| compound | space group | system | method | remark | result | measured |
|---|---|---|---|---|---|---|
| ScFe2Ge2 | I4/mmm | - | r2SCAN | - | nearest-neighbour spacing d(Ge–Ge) 2.40 angstrom; d_NN(Fe–Ge) 2.43 angstrom; d_NN(Sc–Ge) 2.92 angstrom | - |
| R-3m RbTmO2(0001) on P42/mnm SnO2(101) | - | - | r2SCAN+rVV10 with HSE06 band edges | 4f levels left out | VBO (film relative to the substrate) 2.30 eV; CBO (film relative to the substrate) 4.56 eV | - |
| ScPdSn4 | I4/mcm | - | r2SCAN | - | magnitude of the Pd quadrupole coupling constant 21.6 MHz; highest nuclear quadrupole resonance frequency of palladium 6.49 MHz; EFG tensor eigenvalue V_zz for Sn -8.84 ×10²¹ V/m²; Sn-site field-gradient asymmetry parameter 1 | - |
| BaSrCaF6 | Imm2 | - | TASK | doubtful | hole effective mass (harmonic mean over directions) 4.373 mₑ | - |
| Sr4Rh3Zn | Pmm2 | - | r2SCAN | - | mean-field ordering temperature 178 K; Θ_CW 177 K; magnon energy bandwidth 674 meV | - |
| CsHf2(PO4)3 | R-3c | - | r2SCAN | - | energy above the convex hull 0.0 meV per atom; cohesive energy (E_coh) 6.20 eV/atom; volumetric mass density 4.86 g cm⁻³; formation energy per atom including spin-orbit coupling -2.996 eV/atom | density = 4.87 g/cm³ (single crystal, directly measured density) |
| Y2LuInO | P4/mmm | - | HSEsol | - | N(E) within ~0.2 eV of E_F 0.556 states/eV per atom | - |
| Bi2Sb2Te3 | R-3m | - | rev-vdW-DF2 | - | average volume per atom 33.7 Å3/atom | - |
| Sc3Ni2Si4 | C2/m | - | r2SCAN | - | E_f -0.84 eV/atom | - |
| CaPt4B | P6/mmm | - | r2SCAN | - | plasma frequency ω_p 4.49 eV; v_F,rms 5.40 ×10⁵ m/s; ρλ 13.9 ×10⁻¹⁶ Ω m²; lowest plasma frequency ω_p 3.98 eV; maximum plasma frequency 5.37 eV; ρλ along the most favorable axis 10.2 ×10⁻¹⁶ Ω m² | - |
| RaCe2CoS5 | I4/mcm | - | r2SCAN | - | net spin moment 0.00 Bohr magnetons per atom | - |
| CrMnIr2 | P4/mmm | - | PBEsol | - | resistivity at 300 K with current parallel to a 13 μΩ-cm; c-axis resistivity at 300 K 16 μΩ-cm | - |
| InB4N5 | I-4m2 | - | PBEsol | - | lowest ω_opt(Γ) (< 0 if imaginary) 130.1 cm⁻¹; mean electronic dielectric constant ε_∞ 6.280; polarization-averaged long-wavelength refractive index 2.506 | - |
| Ba2CeAcSe4 | P2/m | - | r2SCAN+rVV10 | - | DOS at E_F with SOC 0.60 per eV per atom | - |
| ZrSeTe | Cm | - | TM | doubtful: it includes the strain energy of another functional's geometry | energy relative to the P21/m ordering -4.721 meV per atom | - |
| Na3Zn | Fm-3m | - | PBEsol | - | N(E) within ~0.2 eV of E_F 0.426 states/eV per atom; average electron speed at the Fermi level 8.147 10⁵ m/s; Hill shear modulus 3.91 GPa; polycrystalline Young's modulus (Hill) 10.64 GPa; elastic modulus C11 13.81 GPa; elastic modulus C12 12.16 GPa | - |
| amorphous Hf52Sr39Y9 oxynitride with 7% N | - | - | r2SCAN+rVV10 | a learned potential made the glass | harmonic specific heat at 500 K 0.360 J/g·K; harmonic specific heat at 600 K 0.370 J/g·K | - |
| Rb2NbCl6 | I4/mmm | - | r2SCAN+rVV10 shifted to the HSE06 gap | - | n_⊥c (λ = 589 nm) 1.86; c-axis refractive index at 589 nm 1.91 | - |
| SmCH | C2/m | - | r2SCAN | - | 400–700 nm absorption cross section per volume of a sphere in water in the small-particle limit 39 μm²/μm³; 700–1350 nm absorption cross section per volume of a sphere in water in the small-particle limit 9.3 μm²/μm³ | - |
| ZrAl2Si | I-4m2 | - | r2SCAN | - | average vacancy-set energy 0.77 eV | - |
| BiGeTe3 | P21/m | - | r2SCAN+rVV10 | - | E_f -0.10 eV/atom | - |
| CrNi4 | I4/m | (110)-oriented surface, 11.7 Å thick layer | mBEEF | - | E_vac − E_F 4.51 eV | - |
| La2GdSb3 | P-3m1 | - | r2SCAN+rVV10 | - | E_f -1.46 eV/atom | - |
| LaOs2Cd2C | P4/mmm | - | HSE06 | - | theoretical bandgap 0.00 eV | - |